{"compound": "Th5Si6", "space_group": "Cmmm", "method": "DFT (PBEsol)", "volume of the conventional unit cell (22 atoms) [Å³]": 496.5}
{"compound": "tetragonal RhCo2MgC", "space_group": "No. 123", "method": "r2SCAN meta-GGA", "cell volume V (5 atoms) [Å³]": 58.55}
{"compound": "trigonal ZrTi2S4Se2", "space_group": "No. 156", "method": "DFT-LDA", "volume of the unit cell (Z = 1) [Å³]": 173.9, "volume per atom [Å³]": 19.33}
{"compound": "GeSi5", "space_group": "Imm2", "method": "GFN1-xTB (tight binding)", "volume of the unit cell (Z = 2) [Å³]": 268.5, "volume per atom [Å³]": 22.38}
{"compound": "monoclinic VLaF7", "space_group": "No. 14", "method": "r²SCAN+U+rVV10", "volume of the unit cell (Z = 4) [Å³]": 465.1}
{"compound": "tetragonal InNi2Cu", "space_group": "No. 119", "method": "rMS-RPBEl", "unit cell volume [Å³]": 104.3, "number of formula units Z": 2}
{"compound": "tetragonal AlInAuCuTe4", "space_group": "No. 82", "method": "DFT (PBEsol)", "volume of the conventional unit cell (Z = 2) [Å³]": 472.2}
{"compound": "tetragonal Co4WAl5", "space_group": "No. 123", "method": "DFT (PBEsol)", "cell volume V [Å³]": 120.2, "number of atoms in the cell": 10}
{"compound": "monoclinic InSbOF5", "space_group": "No. 12", "method": "DFT (PBEsol)", "cell volume [Å³]": 504.0, "number of atoms in the cell": 32}
{"compound": "orthorhombic AlCr2B2", "space_group": "No. 59", "method": "DFT (PBE)", "cell volume V [Å³]": 95.30, "number of formula units Z": 2, "volume per atom [Å³]": 9.530}
{"compound": "MoSn2", "space_group": "P6422", "method": "DFT (PBE)", "unit cell volume [Å³]": 179.2, "number of atoms in the cell": 9}
{"compound": "n = 3 Ruddlesden–Popper Ti3Sr4O10", "method": "DFT (PBEsol)", "cell volume V [Å³]": 429.5, "number of atoms in the cell": 34}
{"compound": "cubic Al2HgS4", "space_group": "No. 227", "method": "r2SCAN meta-GGA", "unit cell volume [Å³]": 1098, "number of formula units Z": 8, "volume per atom [Å³]": 19.61}
{"compound": "orthorhombic AlNi2Lu2", "space_group": "No. 71", "method": "r2SCAN meta-GGA", "unit cell volume (10 atoms) [Å³]": 174.9}
{"compound": "Hf2MoZn2", "space_group": "Cmmm", "method": "DFT (PBEsol)", "unit cell volume (10 atoms) [Å³]": 172.8, "volume per atom [Å³]": 17.28}
{"compound": "tetragonal GaNiPt2", "space_group": "No. 123", "method": "DFT-LDA", "unit cell volume [Å³]": 52.87, "number of atoms in the cell": 4, "volume per atom [Å³]": 13.22}
{"compound": "monoclinic VRuYO6", "space_group": "No. 7", "method": "r2SCAN meta-GGA", "cell volume [Å³]": 879.8, "number of formula units Z": 8}
{"compound": "tetragonal RhWV2", "space_group": "No. 123", "method": "PET-OMat-S (machine-learned potential)", "unit cell volume [Å³]": 57.16, "number of atoms in the cell": 4}
{"compound": "rhombohedral In6O", "space_group": "No. 166", "method": "MACE-MPA-0 (machine-learned potential)", "unit-cell volume (hexagonal axes, Z = 6) [Å³]": 1375, "volume per atom [Å³]": 32.75}
{"compound": "orthorhombic LaAsTe", "space_group": "No. 62", "method": "r²SCAN+rVV10", "unit cell volume (Z = 4) [Å³]": 342.6}
{"compound": "cubic PdFe4Zr", "space_group": "No. 216", "method": "r2SCAN meta-GGA", "cell volume V (Z = 4) [Å³]": 333.4, "volume per atom [Å³]": 13.89}
{"compound": "monoclinic RhClI2", "space_group": "No. 12", "method": "SCAN+rVV10", "unit cell volume (Z = 4) [Å³]": 472.4}
{"compound": "rhombohedral ZrOSe", "space_group": "No. 166", "method": "r²SCAN+rVV10", "unit cell volume (hexagonal axes) [Å³]": 323.8, "number of atoms in the cell": 18, "volume per atom [Å³]": 17.99}
{"compound": "1T-hafnium ditelluride", "space_group": "No. 164", "method": "BLYP", "remark": "it relaxed far from the starting structure", "conventional cell volume (Z = 1) [Å³]": 181.2, "volume per atom [Å³]": 60.41}